Calculated properties

Hf1 O3 Pb1 (#62) | MACE-MPA-0 (machine-learned potential) (remark: doubtful) | unit-cell volume 284.3 Å³ | number of atoms in the cell 20
Ho1 Rh1 Si1 (#62) | r2SCAN | unit-cell volume 211.8 Å³ | number of atoms in the cell 12 | volume per atom 17.65 Å³
Si2 Sn1 (#141) | LDA | unit-cell volume (Z = 4) 229.4 Å³
Cd3Zn7Al4Se15 (P1) | r2SCANh | unit-cell volume (Z = 1) 715.4 Å³
SrAlGe (P-6m2) | r2SCAN | unit-cell volume 76.35 Å³ | number of formula units Z 1
Mn2Pd (I4/mmm) | r2SCAN+rVV10 | unit-cell volume (Z = 2) 87.84 Å³
cubic Laves phase ZrCo2 | r2SCAN+D3 | unit-cell volume (Z = 8) 329.8 Å³
Sb5 V1 Zr3 (#193) | PBE | unit-cell volume 405.5 Å³ | number of atoms in the cell 18
Cd1 In2 Pd3 Y3 (#38) | PBEsol | unit-cell volume (18 atoms) 378.2 Å³
Cl2 I1 Na1 (#194) | PBEsol | unit-cell volume 255.8 Å³ | number of formula units Z 2 | volume per atom 31.98 Å³
Ag1 Cd1 (#187) | r2SCAN | unit-cell volume (2 atoms) 37.87 Å³
O6 Pb2 Ti1 Zr1 (#225) | MACE-MPA-0 (machine-learned potential) | unit-cell volume 546.0 Å³ | number of atoms in the cell 40 | volume per atom 13.65 Å³